Simulation summary

With EAM (force field), we obtain for TiAg2Al (Fm-3m) a cell volume of 286.9 Å³ and a number of formula units Z of 4.
Calculations on Cs2F6IrNa (Fm-3m, No. 225) with r2SCAN+rVV10 yield a volume of the unit cell of 652.4 Å³, a number of formula units Z of 4 and a volume per atom of 16.31 Å³.
Calculations on AgCoLa2 (Amm2, No. 38) with r²SCAN yield a cell volume (8 atoms) of 209.2 Å³.
Calculations on RuPd2NiGe2 (P-4m2) with r²SCAN yield a unit cell volume (6 atoms) of 86.39 Å³.